Simulation summary

1. Ta6Ga5 (space group No. 194), neutral vacancy on the Ga sublattice (VGa) (next to 8 Ta), tantalum-rich, 44 atoms/cell: DFT (PBEsol) formation enthalpy 2.52 eV
2. Cu4Mg4NiO9 (space group No. 12): HSE06 hybrid DFT mean atomic volume 9.6 Å^3/atom
3. SnGeMoO6 (space group P42nm): r2SCAN meta-GGA molybdenum electric field gradient (Vzz) -15.4 ×10²¹ V/m², (Vxx − Vyy)/Vzz at the Mo site 0.61, size of the Mo NMR quadrupolar coupling CQ 8.20 MHz, Mo NQR frequency ν_NQR (highest line) 2.31 MHz
4. BaY2S4 (space group No. 62), conduction electrons: r2SCAN+SOC thermopower S with 1e+18 carriers/cm³ at 300 K -428 μV K⁻¹, thermopower S with 1e+19 carriers/cm³ at 300 K -236 μV K⁻¹, thermopower S with 1e+20 carriers/cm³ at 300 K -85 μV K⁻¹